Computed values

formula  symmetry  theory  result
Li2SiS3  Cmc2_1, no. 36  r²SCAN+rVV10  volume of the conventional unit cell 462.7 Å³; number of formula units Z 4; volume per atom 19.28 Å³
InTe  I4/mcm  PET-OMAD-S (machine-learned potential)  volume of the conventional unit cell 489.1 Å³; number of formula units Z 8
CoRh3O6  Pnma, no. 62  r²SCAN+U  volume of the conventional unit cell 428.8 Å³; number of formula units Z 4
ordered Mo0.75W0.25Se2  Cm, no. 8  rev-vdW-DF2  volume of the conventional unit cell 493.5 Å³; number of atoms in the cell 24
Mg4Ag3Ga  P4/mmm, no. 123  SevenNet-l3i5 (machine-learned potential)  volume of the conventional unit cell 150.2 Å³; number of atoms in the cell 8
K3Na3PbI8  R-3m, no. 166  r²SCAN+rVV10  volume of the conventional unit cell (hexagonal axes, Z = 3) 1785 Å³
Ru3Ir2Co2  R-3m  DFT (r2SCAN)  volume of the conventional unit cell (hexagonal axes, Z = 3) 276.0 Å³
Ta3W  Pm-3n, no. 223  DFT (r2SCAN)  volume of the conventional unit cell 142.2 Å³; number of atoms in the cell 8; volume per atom 17.78 Å³